We ran GGA-PBEsol on NiRu in No. 123 and found that its unit cell volume is 23.84 Å³ and its number of atoms in the cell is 2.